DFT results

Crystal; Space group; Method; Remark; Result
CaTiTeO6; P-31c, #163; r²SCAN; -; volume of the unit cell (18 atoms) 230.9 Å³
LaMo2C2 (lanthanum molybdenum carbide); I4/mmm, #139; r²SCAN; -; cell volume (Z = 2) 151.7 Å³
Mg2Pd2Ga3 intermetallic; C2/m, #12; GGA-PBEsol; -; unit-cell volume (14 atoms) 235.3 Å³
VPdNi2Ge2; P4mm; SevenNet-0 (machine-learned potential); -; "unit cell volume (6 atoms) 81.95 Å³; volume per atom 13.66 Å³"
Fe2PtPd intermetallic; Pmmm, #47; MACE-MPA-0 (machine-learned potential); -; "unit cell volume 56.30 Å³; number of formula units Z 1"
ZnNi2Cu3; P6/mmm; AM05; -; "volume of the conventional unit cell 74.63 Å³; number of atoms in the cell 6"
NaSi2N3; Cmc21, #36; HSE; -; "unit-cell volume 252.5 Å³; number of formula units Z 4"
ZnAuVO4 (zinc gold vanadium oxide); I-4, #82; r²SCAN; -; "cell volume V 213.1 Å³; number of formula units Z 2; volume per atom 15.22 Å³"
GaAl4As5 (gallium aluminum arsenide); I-4, #82; HSE; -; unit cell volume (20 atoms) 458.2 Å³
TaNi intermetallic; Cmcm, #63; GGA-PBEsol; -; "unit-cell volume (8 atoms) 112.7 Å³; volume per atom 14.09 Å³"
BiNbO4 (bismuth niobium oxide); Pnc2, #30; r2SCAN+U; -; "volume of the unit cell 164.5 Å³; number of formula units Z 2"
Ag2Cu3 intermetallic; R-3m, #166; GGA-PBEsol; -; "volume of the unit cell (hexagonal axes, 15 atoms) 205.0 Å³; volume per atom 13.66 Å³"
Cs2Fe2O3Se; Pnc2; r²SCAN; -; "conventional cell volume 360.2 Å³; number of formula units Z 2"
NiMoN2 (nickel molybdenum nitride); R3m, #160; r²SCAN; -; unit cell volume (hexagonal axes, 12 atoms) 113.2 Å³
Y3Pd5Ga6 intermetallic; Pmmn, #59; r²SCAN; -; "cell volume (Z = 2) 501.8 Å³; volume per atom 17.92 Å³"
Sr2MgAlIn2 intermetallic; P1, #1; PET-OMat-S (machine-learned potential); -; "cell volume (Z = 1) 176.2 Å³; volume per atom 29.37 Å³"
TiMo6Al intermetallic; Pm-3, #200; RPBE; -; "unit-cell volume 127.9 Å³; number of formula units Z 1; volume per atom 15.98 Å³"
BaCu2FeS4 (barium copper iron sulfide); I-42m, #121; GGA-PBEsol; -; conventional cell volume (16 atoms) 324.7 Å³
Pt4S3Se5; Pm, #6; HSE06+D3; -; unit cell volume (12 atoms) 239.9 Å³
RbMoSO6; P312, #149; GGA-PBEsol; doubtful; "unit-cell volume 131.3 Å³; number of formula units Z 1"
Pt3S2Se2Te2; P3m1, #156; BEEF-vdW; -; "cell volume 208.1 Å³; number of formula units Z 1; volume per atom 23.12 Å³"
Ge5SiC2; P3m1, #156; GGA-PBEsol; -; "unit cell volume 134.0 Å³; number of atoms in the cell 8"
Zn6Ge3Se5S7; Cm, #8; r²SCAN; -; "unit-cell volume 948.4 Å³; number of atoms in the cell 42"
LaY3O8 (lanthanum yttrium oxide); Cm, #8; GGA-PBEsol; -; unit-cell volume (24 atoms) 315.1 Å³